We ran hybrid DFT (HSE06) on Sc2AuAgO4 (P-6m2) and found that its unit cell volume (Z = 1) is 110.7 Å³. When GaSrTeO6 (P-31c) is calculated with DFT (r2SCAN), the volume of the unit cell (18 atoms) is 249.5 Å³ and the volume per atom is 13.86 Å³. We ran DFT (PBEsol) on Ir2MgS6 (Cmmm) and found that its cell volume is 659.4 Å³, its number of atoms in the cell is 36 and its volume per atom is 18.32 Å³. When NbMnB3 (Cmcm) is calculated with DFT (r2SCAN), the cell volume (20 atoms) is 179.6 Å³. When ZrTlAg3S4 (P-43m) is calculated with PET-OMAD-S (machine-learned potential), the unit-cell volume is 235.5 Å³ and the number of atoms in the cell is 9. We ran AM05 on magnesium fluorosilicate (R-3) and found that its conventional cell volume (hexagonal axes) is 282.3 Å³ and its number of atoms in the cell is 24. When CuMnAl2 (P4/mmm) is calculated with PET-OMat-S (machine-learned potential), the unit-cell volume is 52.83 Å³ and the number of atoms in the cell is 4. We ran MACE-MPA-0 (machine-learned potential) on TiGeO4 (Pmn21) and found that its conventional cell volume (12 atoms) is 122.6 Å³. When Mg3VCoNi (F-43m) is calculated with DFT (r2SCAN), the unit-cell volume is 1490 Å³, the number of atoms in the cell is 96 and the volume per atom is 15.52 Å³. We ran DFT (r2SCAN) on Lu2Sr3O5Br2 (I4/mmm) and found that its volume of the conventional unit cell is 458.2 Å³, its number of formula units Z is 2 and its volume per atom is 19.09 Å³. When K6NaGeVO8 (P-1) is calculated with hybrid DFT (HSE06), the volume of the conventional unit cell (Z = 2) is 605.5 Å³. We ran MS-B86bl on BiSnIn (F-43m) and found that its unit-cell volume is 401.0 Å³ and its number of formula units Z is 4.